[HSE] α-quartz SiO2 in P3221, Mg on Si's site next to interstitial H (remark: the host may rearrange around Mg_Si–H_i(+2); the host may rearrange around Mg_Si(+1); a lower state of Mg_Si(+1) may be missing): pairing energy (Mg_Si⁺¹ + Hᵢ⁺¹ ⇌ (Mg_Si-Hᵢ)⁺², positive = bound) = 1.07 eV